Simulation summary

compound & space group & case & method & remark & result \\
\hline
monoclinic GaTe & - & point defect N$_\text{Te}$, 4i Wyckoff site with reduced coordinates (0.34, 0, 0.32) & r2SCAN+rVV10 with HSE06 band edges & - & trap level E$_t$ − E$_v$ (0/-) 0.12 eV; trap depth E$_c$ − E$_t$ (0/-) 1.56 eV \\
Cu2MgSiSeS3 & Cm & S vacancy, site 2a at 0.89 0 0.73 & HSE & further charges may be stable & trap level E$_t$ − E$_v$ (2+/0) 0.45 eV; trap depth E$_c$ − E$_t$ (2+/0) 2.24 eV; trap level E$_t$ − E$_v$ (0/2-) 2.26 eV; trap depth E$_c$ − E$_t$ (0/2-) 0.43 eV \\
chalcopyrite CdSnAs$_2$ & I$\bar{4}$2d & point defect H$_\text{i}$ & HSE & - & trap level E$_t$ − E$_v$ (+/0) 0.28 eV; trap depth E$_c$ − E$_t$ (+/0) 0.00 eV \\
PtSiSb & Pbca & Sb vacancy & r2SCAN with HSE06 band edges & - & trap level E$_t$ − E$_v$ (+/0) 0.23 eV; trap depth E$_c$ − E$_t$ (+/0) 0.16 eV \\
BeCdGe$_2$P$_4$ & I$\bar{4}$ & point defect O$_\text{P}$ & r2SCAN with HSE06 band edges & - & trap level E$_t$ − E$_v$ (+/0) 0.22 eV; trap depth E$_c$ − E$_t$ (+/0) 1.50 eV; trap level E$_t$ − E$_v$ (0/-) 0.65 eV; trap depth E$_c$ − E$_t$ (0/-) 1.06 eV \\
r-BS & R$\bar{3}$m & point defect F$_\text{S}$ & HSE & - & trap level E$_t$ − E$_v$ (+/0) 1.09 eV; trap depth E$_c$ − E$_t$ (+/0) 1.86 eV; trap level E$_t$ − E$_v$ (0/-) 2.06 eV; trap depth E$_c$ − E$_t$ (0/-) 0.89 eV \\
HfZrO$_4$ & P2$_1$ & point defect Al$_\text{Zr}$ & HSE & - & trap level E$_t$ − E$_v$ (+/-) 1.33 eV; trap depth E$_c$ − E$_t$ (+/-) 4.41 eV \\
barytocalcite BaCa(CO$_3$)$_2$ & - & point defect K$_\text{Ba}$ & r2SCAN with HSE06 band edges & further charges may be stable & trap level E$_t$ − E$_v$ (0/-) 1.48 eV; trap depth E$_c$ − E$_t$ (0/-) 5.25 eV \\